Simulation summary

With r2SCAN+SOC, we obtain for L12 TaIr$_3$ a volume of the unit cell of 59.21 Å³, a number of atoms in the cell of 4 and a volume per atom of 14.80 Å³.
Calculations on Ti2Al3 (I4/mmm) with EAM (force field) (remark: doubtful: it relaxed to a cell whose proportions differ from the given one's by over 8%) yield a volume of the unit cell of 164.9 Å³, a number of atoms in the cell of 10 and a volume per atom of 16.49 Å³.
With r2SCAN, we obtain for Lu2Cu2Ga3 (Cmmm) a volume of the unit cell of 485.2 Å³, a number of atoms in the cell of 28 and a volume per atom of 17.33 Å³.
Calculations on monoclinic Pd$_2$NiSi$_4$ (C2/m) with PBEsol yield a volume of the unit cell of 204.5 Å³ and a number of atoms in the cell of 14.
With PBEsol, we obtain for tetragonal Pt$_5$Rh$_3$ (I4/mmm) a volume of the unit cell of 231.1 Å³ and a number of atoms in the cell of 16.
With r2SCAN, we obtain for Sr2La2Ag2SeS5 (Cm) a volume of the unit cell (24 atoms) of 616.2 Å³ and a volume per atom of 25.67 Å³.
Calculations on rhombohedral BaAl$_2$HfO$_6$ (R32) with MACE-MPA-0 (machine-learned potential) yield a volume of the unit cell (hexagonal axes, 30 atoms) of 337.5 Å³ and a volume per atom of 11.25 Å³.
With MACE-MPA-0 (machine-learned potential), we obtain for cubic Cd$_4$LaGd$_3$Pd$_8$ (Pm$\bar{3}$m) a volume of the unit cell (16 atoms) of 327.2 Å³.